* KCdSb [P63/mmc, No. 194], temperature: 600: self-consistent phonons (a learned potential corrected by r2SCAN, on DFT's structure as the potential relaxed it when warm) lowest temperature of dynamical stability from SCPH with an r2SCAN-corrected MLIP 0.0 K, anharmonicity score at 600 K for classical nuclei from SCPH with an r²SCAN-corrected ML potential 0.36